First-principles data

| compound | symmetry | theory | width of hyperbolic range [eV] | mean interband ε2 from 800 to 2500 nm |
|---|---|---|---|---|
| Ba2Pt3AuSn4 | P-4m2 | r²SCAN | 0.00 | 33 |
| YHfPd4Al2 | P-6m2, No. 187 | r²SCAN | 0.00 | 26 |
| Sr3MgIn2 | Cmmm, No. 65 | r²SCAN | 0.00 | 15 |
| Au3Sn2Bi2 | C2/m, No. 12 | r²SCAN+rVV10 | 0.00 | 46 |
| SrMg4Zn | Pmma | r²SCAN | 0.00 | 40 |
| SrFe3Si2 | P63/mmc, No. 194 | r²SCAN | 0.03 | 21 |
| Sc2PdAgGa4 | Amm2, No. 38 | r²SCAN | 0.00 | 34 |
| Ni5Pd3 | P4/mmm, No. 123 | r²SCAN | 0.00 | 47 |